Simulation summary

Compound & Symmetry & System & Theory & Remark & Maximum PF/τ at 300 K [×10¹⁰ W/(m K² s)] & Maximum PF/τ at 600 K [×10¹⁰ W/(m K² s)] & Maximum PF/τ at 900 K [×10¹⁰ W/(m K² s)] \\
\hline
ZnSc2S4 & Fd-3m & holes & HSE06 with spin–orbit coupling & - & 10 & 31 & 55 \\
1T-SnSe2 & P-3m1 & electrons & r2SCAN with spin–orbit coupling & The undoped crystal's own electrons and holes change the coefficient by 10 μV/K or more up to 10¹⁹ per cm³ at 900 K, and the second set's often at heavier doping and lower temperature too. Those values hang on the gap, and on giving electrons and holes the same relaxation time. r2SCAN usually makes a gap too narrow. HSE06 gives these bands a gap of 1.21 eV & 17 & 42 & 68 \\